Within r²SCAN, magnesium thiochromite in Fd-3m is found to have a unit cell volume (56 atoms) of 1055 Å³.
AuAg4In in P-1 was studied in GGA-PBEsol, where its unit cell volume equals 104.3 Å³ and its number of atoms in the cell equals 6.